Q: What does r2SCAN give for Zr₃Fe₈In (P4̄m2)?
A: The volume of the unit cell is 176.9 Å³ and the number of formula units Z is 1.

Task: estimate the WC result for ordered Sr₀.₂₅Ca₀.₇₅O (Pm3̄m).
Answer: volume of the unit cell (8 atoms) 116.3 Å³

Task: estimate the r2SCAN result for CdZnSeTe (R3m).
Answer: volume of the unit cell (hexagonal axes, 12 atoms) 344.8 Å³ and volume per atom 28.73 Å³

Q: What does HSE06 give for TaRh₇ (Fm3̄m)?
A: The volume of the unit cell is 444.7 Å³, the number of formula units Z is 4 and the volume per atom is 13.90 Å³.

Q: What does PBE give for vanadia (I4/mmm)?
A: The volume of the unit cell is 218.2 Å³ and the number of atoms in the cell is 14.

Task: estimate the revPBE+D3(BJ) result for hcp lanthanum (P6₃/mmc).
Answer: volume of the unit cell (2 atoms) 73.08 Å³

Q: What does LAK give for TiIrZn₂ (F4̄3m)?
A: The volume of the unit cell is 236.2 Å³ and the number of formula units Z is 4.

Task: estimate the r2SCAN result for Ca₂AgGa₃ (Cm).
Answer: volume of the unit cell 257.2 Å³, number of formula units Z 2 and volume per atom 21.43 Å³